When ScMgCo4 (space group F-43m) is calculated with DFT (r2SCAN), the cell volume is 322.8 Å³ and the number of formula units Z is 4.

When Rb4MgMoN4 (space group I222) is calculated with DFT (r2SCAN), the cell volume is 417.2 Å³ and the number of atoms in the cell is 20.

We ran MACE-MPA-0 (machine-learned potential) on Pd4Ru2Sc3Zr3 (space group I4/mmm, #139) and found that its cell volume (Z = 2) is 435.4 Å³ and its volume per atom is 18.14 Å³.

When K2CeP2O8 (space group I41/amd, #141) is calculated with optB86b-vdW, the cell volume is 838.2 Å³ and the number of formula units Z is 4.

We ran PET-OMAD-S (machine-learned potential) on MoW6 (space group C2/m, #12) and found that its cell volume (Z = 2) is 219.2 Å³ and its volume per atom is 15.66 Å³.

When Ti6O (space group C2/m, #12) is calculated with DFT (PBE), the cell volume (14 atoms) is 215.2 Å³ and the volume per atom is 15.37 Å³.

We ran hybrid DFT (HSE06) on L21 GaMnRu2 and found that its cell volume (Z = 4) is 214.1 Å³ and its volume per atom is 13.38 Å³.

We ran DFT (r2SCAN) on Be5Sc (space group P6/mmm, #191) and found that its cell volume is 62.46 Å³ and its number of formula units Z is 1.